Task: estimate the r2SCAN+rVV10 result for Y<sub>4</sub>AgTe<sub>3</sub> [Cmmm, No. 65].
Answer: reflectance (450 nm) 25 %, reflectance (550 nm) 30 %, reflectance (633 nm) 36 % and reflectance (650 nm) 37 %

Q: What does r2SCAN+rVV10 with HSE06 band edges give for BaTiO<sub>3</sub>(11-20) (R3m) on top of Bi<sub>2</sub>O<sub>2</sub>Se(103) (I4/mmm)?
A: The valence offset (film less substrate) is -1.82 eV and the conduction offset (film less substrate) is 0.902 eV.

Task: estimate the G₀W₀@r2SCAN result for Al2SbAs [P-4m2].
Answer: computed band gap by G0W0 1.62 eV

Q: What does r2SCAN give for TlPr<sub>2</sub>MnTe<sub>5</sub> [C2/m, No. 12] (remark: 4f levels left out)?
A: The computed least direct gap is 0.67 eV.

Q: What does r2SCAN give for Ca<sub>2</sub>MnNi<sub>4</sub>Ge<sub>3</sub> [P-4m2, No. 115]?
A: The shear modulus is 40.3 GPa, the Young's modulus is 107 GPa, the Poisson ratio is 0.33, the density is 6.05 g/cm³, the hydrostatic bulk modulus is 104 GPa and the universal anisotropy index is 0.40.

Task: estimate the r2SCAN result for CaCoZn3 [Cmcm].
Answer: mean Bader charge (Ca) 1.34 e, mean Bader charge (Co) -0.36 e and mean Bader charge (Zn) -0.33 e

Q: What does the study of adsorption in HSE06+D4 (starting from r2SCAN's structures) give for SrCu<sub>4</sub>As<sub>2</sub>(10-17) [R-3m, No. 166]?
A: The adsorption energy of H by HSE06+D4 is -0.70 eV, the adsorption energy of CO by HSE06+D4 is -0.99 eV and the adsorption energy of H less that of CO by HSE06+D4 is 0.29 eV.

Q: What does r2SCAN give for Pb<sub>3</sub>CuGe<sub>5</sub>O<sub>14</sub> [C2/c, No. 15]?
A: The density is 6.67 g/cm³, the energy above competing phases is 4 meV/atom and the cohesive energy is 4.72 eV/atom.